{"compound": "Ca₆Se₅", "space_group": "C2/m", "method": "r²SCAN+rVV10", "shear modulus [GPa]": 31.9, "elastic modulus (E) [GPa]": 77.6, "Poisson's ratio ν": 0.22, "density ρ [g/cm^3]": 3.47, "bulk modulus (K) [GPa]": 45.9, "universal anisotropy index A^U": 0.22}
{"compound": "Au₃Ni₄", "space_group": "I4/mmm", "system": "(100) surface, 5.5-Å-thick slab", "method": "vdW-DF2", "net magnetization [μB per atom]": 0.4}
{"compound": "In4BiSb3", "space_group": "I4mm", "method": "r²SCAN+D3(BJ)", "mean atomic volume [Å3/atom]": 29}
{"compound": "interface between crystalline IrRu and hafnium oxide, with 2 interfacial O atoms per nm²", "method": "r2SCAN", "remark": "a learned potential made the glass; this method failed its lab check", "Φm,eff [eV]": 4.923}
{"compound": "Hf₂Sn", "space_group": "Pnma", "method": "r2SCAN", "compression modulus [GPa]": 121}
{"compound": "LiUO₂(AsO₄)·4H₂O", "space_group": "P4/n", "method": "r²SCAN+rVV10", "elastic modulus c16 [GPa]": -5.3}
{"compound": "cubic zinc telluride", "system": "N–Al complex (N_Te–Al_Zn)", "method": "HSE06", "remark": "at or just beyond a band edge in HSE06", "(0/−) thermodynamic transition level above the valence band edge [eV]": 2.26, "(0/−) thermodynamic transition level below the conduction band edge [eV]": -0.02}
{"compound": "IrMgSc₂", "space_group": "P4/mmm", "system": "fixed MgSc₂Ni cell", "method": "PBEsol", "remark": "doubtful", "basal-plane ρe-ph at 300 K [μΩ cm]": 41.06, "ρc (phonon-limited, 300 K) [μΩ cm]": 94.32, "e-ph coupling constant": 0.761, "conduction-electron mean free path at 300 K [nm]": 4.091}